tetragonal Se2 V3 [I4/mmm] by PBEsol+DMFT at 600 K with a fixed double counting -> magnetic ions' share of the states at the poorer edge of the gap by DMFT, taken as 0 if there is no gap or a wide band sets it 0.00 %
tetragonal Nb4 O6 Sr1 [P4/mmm] by r²SCAN (remark: without LO-TO splitting) -> top optical phonon 721 cm⁻¹
fluorite-type AuGa2 by r²SCAN -> interband ε2 (3 eV) 12, interband ε2 (5 eV) 3.5
tetragonal Mo1 O6 Pa1 Tb1 [P42nm] by r²SCAN -> site moments without 4f moments (Pa) 0.08 μB, site moments without 4f moments (Mo) 1.04 μB
MgPbSSe [P-6m2], (11-20) surface, 7.9 Å film by HSE06@PBE -> surface electron affinity 3.35 eV
tetragonal Cu2MgSnSe4 (copper magnesium tin selenide) [I-4], (110) surface plane, Se-terminated, with CuSn beneath, from the bulk band edges by r²SCAN -> surface ionization energy 5.24 eV
triclinic Bi4 O11 Ru2 [P-1], (010) surface plane, BiO-terminated, with O and Bi beneath, from the bulk band edges by r²SCAN -> surface ionization energy 4.91 eV
tetragonal CaNiN (calcium nickel nitride) [P42/mmc], double counting: fixed, bands: r2scan, kelvin: 600 by r2SCAN+DMFT at 600 K with no U on the anions and a fixed double counting, paramagnetic -> paramagnet's gap by DMFT 0.0 eV, mass enhancement by DMFT 1.35, electronic heat capacity coefficient γ by DMFT, per formula unit 4.0 mJ/(mol K²), paramagnet's largest lasting local moment along one axis by DMFT 0.12 μB, largest instantaneous local moment along one axis by DMFT 1.03 μB
tetragonal Au1 Pt2 Ti1 [P4/mmm] by r²SCAN -> reflectance (450 nm) 58 %, reflectance (550 nm) 58 %, reflectance (633 nm) 55 %, reflectance (650 nm) 55 %
triclinic Br2 Ni1 S6 [P-1] by r2SCAN+rVV10 -> energy above hull 97 meV/atom, cohesive energy 3.06 eV/atom, density 3.35 g/cm³
tetragonal Al7 Cu1 [P4/mmm], Cu_Al^{0} center (site 3 of 4), 32-atom cell by GGA-PBEsol -> density of states within about 0.4 eV of the Fermi level 0.377 states/eV per atom
orthorhombic Ag2CrO4 (silver chromate) [Fddd] by r2SCAN shifted to the HSE06 gap -> calculated onset above band gap 0.01 eV, onset of direct absorption at 10 per μm 2.45 eV, direct absorption at 589 nm 5.4 per μm, efficiency of an ideal solar cell 0.5 μm thick by direct absorption 28.7 %
orthorhombic Cs1 F6 Pb1 Pd1 [Imma] by r²SCAN -> energy of formation -2.24 eV per atom
Ba2AuBi [Fm-3m] by HSE -> calculated band gap 0.77 eV
wolframite-type gallium tantalate [P2/c], (010) surface plane, terminated by 2 O, with Ga beneath, from the bulk band edges by r²SCAN -> surface ionization energy 7.74 eV
rhombohedral Ga1 O3 Sc1 [R-3] by r²SCAN -> electron Frohlich coupling 3.23, electron polaron binding 281 meV, hole Frohlich coupling 3.51, hole polaron binding 306 meV